[r²SCAN+rVV10] Sc3Se3S in Cm: unit-cell volume (Z = 2) = 304.6 Å³
[PET-MAD-S 1.6 (machine-learned potential)] InGaSb2 in R-3m: unit-cell volume (hexagonal axes) = 309.3 Å³, number of formula units Z = 3
[SevenNet-l3i5 (machine-learned potential)] TiCo6Si6 in P6/mmm: unit-cell volume = 153.0 Å³, number of atoms in the cell = 13
[PBE0] BaGa2Ge2O8 in P21/c: unit-cell volume = 825.8 Å³, number of formula units Z = 4